Computed values

crystal	space group	functional	result
TaCrPd6	P4/mmm	DFT-r2SCAN	principal component of the electric field gradient at the tantalum site -3.81 ×10²¹ V/m²; (Vxx − Vyy)/Vzz at the Ta site 0.00; abs(CQ) for Ta 292 MHz; highest zero-field quadrupole resonance frequency of the Ta nuclei 62.5 MHz; principal component of the electric field gradient at the chromium site -1.97 ×10²¹ V/m²; (Vxx − Vyy)/Vzz at the Cr site 0.00
Fe5Cu	Cmmm	DFT-r2SCAN	principal component of the electric field gradient at the copper site 1.41 ×10²¹ V/m²; (Vxx − Vyy)/Vzz at the Cu site 0.81; abs(CQ) for Cu 7.48 MHz; highest zero-field quadrupole resonance frequency of the Cu nuclei 4.13 MHz